First-principles data

Calculations on a substitutional carbon impurity at the nitrogen site in orthorhombic Mg3WN4 (magnesium tungsten nitride) in Pmn21 (Wyckoff 4b, (x, y, z) = (0.23, 0.68, 0.6)) with r2SCAN with HSE06 band edges yield a transition level above valence band (0/-1) of 1.81 eV and a transition level below conduction band (0/-1) of 3.01 eV.
With r2SCAN+U, we obtain for monoclinic LiVO(CO3) in P21/c a field gradient Vzz (Li) of 0.068 ×10²¹ V/m², a field gradient's asymmetry (Li) of 0.79, a quadrupole coupling size (Li) of 0.066 MHz, a highest NQR line (Li) of 0.036 MHz, a field gradient Vzz (V) of -7.33 ×10²¹ V/m² and a field gradient's asymmetry (V) of 0.43.